## PdIr2Ta (space group No. 123)
r2SCAN results
absorption cross section per unit volume of a small sphere in water from 400 to 700 nm: 6.1 μm²/μm³
absorption cross section per unit volume of a small sphere in water from 700 to 1350 nm: 3.4 μm²/μm³

## Mo2C (space group No. 58), (011) facet
r2SCAN results
surface energy γ: 2.54 J m⁻²

## FeAgBr5 (space group No. 15)
HSE06 results
max abs(m) in Fe atomic spheres: 3.88 μB
max abs(m) in Ag atomic spheres: 0.24 μB
max abs(m) in Br atomic spheres: 0.16 μB

## double perovskite NbScCa2O6, conduction electrons
r2SCAN + spin-orbit coupling results
peak relaxation-time-normalized power factor at 300 K: 25 ×10¹⁰ W/(m K² s)
peak relaxation-time-normalized power factor at 600 K: 55 ×10¹⁰ W/(m K² s)
peak relaxation-time-normalized power factor at 900 K: 77 ×10¹⁰ W/(m K² s)

## Ba3La (space group Cmmm)
r2SCAN+SOC results
E_form: 0.13 eV atom⁻¹

## Ba2ZrVO6 (space group I4/mmm), (110) surface, ending in Ba2O2 over ZrVO4 and, on the other side, ending in ZrVO4 over Ba2O2
r2SCAN+U results
avg. surface energy γ_s: 1.12 J m⁻²
energy of filled surface states above the top of the valence band: 0.34 eV
mean surface stress (f_xx + f_yy)/2 (tension positive): 2.1 N/m

## Tl4ErY3S8 (space group R-3m)
r2SCAN+rVV10 shifted to the HSE06 gap results
remark: 4f levels left out
calculated absorption edge offset above E_g: 1.33 eV
photon energy hν at the 10 per micron onset of direct absorption: 3.74 eV
direct absorption coefficient at 589 nm: 0.00 per μm
ideal solar cell efficiency for a 0.5 μm thick absorber with direct absorption only: 1.2 %

## BiZnO2F (space group P4mm), holes
HSE06 + spin-orbit coupling results
Seebeck coefficient at 600 K and a carrier concentration of 1e+18 cm⁻³: 667 uV/K
Seebeck coefficient at 600 K and a carrier concentration of 1e+19 cm⁻³: 469 uV/K
Seebeck coefficient at 600 K and a carrier concentration of 1e+20 cm⁻³: 270 uV/K
Seebeck coefficient at 600 K and a carrier concentration of 1e+21 cm⁻³: 85 uV/K

## AlZnPSe (space group No. 160), N replacing Se (N_Se)
HSE06 results
(-/0) thermodynamic transition level above the valence band edge: 0.09 eV
(-/0) thermodynamic transition level below the conduction band edge: 2.82 eV

## AlIr on amorphous HfO2
r2SCAN results
remark: a learned potential made the glass
metal work function after separation from the dielectric: 4.32 eV
work of separation with slabs frozen at the interface geometry: 2.58 J m⁻²

## V9Ti4 (space group No. 166), neutral vanadium vacancy defect (Va_V) (14-fold site), 52-site supercell
r2SCAN results
remark: doubtful: a label or description may not fit the structure that was computed
avg. 1NN radial relaxation around the defect (+ outward, − inward): -0.464 Å

## CuNi4La2As3 (space group No. 115)
r2SCAN results
remark: metallic, and in good metals electrons carry most of the heat
B/G ratio: 2.40
longitudinal sound velocity v_L: 4.96 km s⁻¹
v_t: 2.57 km s⁻¹
v_m: 2.88 km s⁻¹
Debye temperature: 336 K
κ_min: 0.86 W/mK

## Ti6RhP2 (space group P-62m)
r2SCAN results
remark: metallic, and in good metals electrons carry most of the heat
B/G ratio: 1.99
longitudinal sound velocity v_L: 6.97 km s⁻¹
v_t: 3.82 km s⁻¹
v_m: 4.26 km s⁻¹
Debye temperature: 512 K
κ_min: 1.3 W/mK

## MnSnO4 (space group I41md)
r2SCAN+U results
effective mass of electrons in the (001) plane: 0.73 m_0
electron m* (∥ c): 8.4 m_0

## Zn2HgMg3Te6 (space group No. 156)
PET-OMat-S+D3(BJ) (machine-learned potential) results
wavenumber of the lowest-lying optical phonon at the Brillouin zone centre (negative if imaginary): 16.07 cm⁻¹

## V2ZnO4 (space group No. 88), Zn 2p3/2 core electrons
r2SCAN+U results
BE relative to the VBM: 1023.76 eV